Computed values

With DFT (r2SCAN), we obtain for CaYCdIn (space group F-43m) a unit cell volume of 431.0 Å³ and a number of formula units Z of 4.